First-principles data

With r²SCAN with spin–orbit coupling, we obtain for K3Sc3HfS8 in R-3m a valence-band spin splitting of 0.00 meV, an α (VB spin splitting) of 0.00 eV Å, a conduction-electron spin splitting of 0.00 meV and a conduction band spin splitting parameter α_c of 0.00 eV Å.
Calculations on YAg6Al2 in #123 with DFT-r2SCAN yield a shortest Al–Al distance of 2.50 Å, an Ag–Al nearest-neighbor distance of 2.59 Å, a shortest Ag–Ag distance of 2.89 Å and an Y–Al nearest-neighbor distance of 3.25 Å.
Calculations on Sc3Cu2Ga in #123 with DFT-r2SCAN yield an E_f of -0.41 eV per atom.
With HSE06 on a learned potential's paths, we obtain for interstitial Li diffusion in KLiTe in #129 (ion charge: 1, path: the easiest) an E_m of 0.30 eV.
With r²SCAN+rVV10, we obtain for C12H14N4O4Zn in #15 a distance to the convex hull of 168 meV atom⁻¹, a cohesive energy of the solid of 4.83 eV per atom and a crystallographic density D_x of 1.67 g/cm^3.
With DFT-PBEsol, we obtain for Nb6MoCr in #139 an elastic stiffness constant C33 of 301.5 GPa, an elastic stiffness constant C44 of 33.43 GPa, a ν_H of 0.393, a polycrystalline longitudinal elastic wave velocity v_l of 5.415 km/s, a v_t (polycrystal) of 2.278 km/s and a Debye temperature from elastic constants of 301.8 K.
With DFT-r2SCAN, we obtain for the TaCo2Ga–AlN(0001) interface an energy per unit interface area of 2.80 J m-2.
With DFT-r2SCAN, we obtain for Hg5S2Se3 in #160 (using the Cd5S2Se3 cell parameters) a mean nearest-neighbour distance of 2.598 Å and an average distance from the Hg site to its 4 nearest neighbors of 2.613 Å.
Calculations on MgCd3S3Se in #156 (P = 1 GPa) with DFT-HSE06 yield a lowest Γ-point phonon frequency excluding acoustic modes (imaginary reported as negative) of 33.07 cm⁻¹.
Calculations on CaY5Rh6 in #71 with DFT-r2SCAN yield a DOS at the Fermi level of 0.36 per eV per atom.
Calculations on MgRuPtGa in #47 with DFT-r2SCAN yield a bare Drude plasma energy of 5.27 eV, an unscreened plasma energy (minimum over polarisation directions) of 3.92 eV, a lowest volume plasmon energy E_p of 18.38 eV, a total solar absorptance of an opaque surface of 43 %, a visible transmittance T_vis at a film thickness of 10 nm of 21 % and a spectral extent of optical hyperbolicity of 0.00 eV.
Calculations on NiP2O7 in #4 (calculated at 300 K) with r²SCAN+U yield a lattice thermal conductivity (κ_l) along [100] of 6.6 W/(m K), a b-axis lattice thermal conductivity of 3.9 W/(m K) and a κ_L along c of 4.2 W/(m K).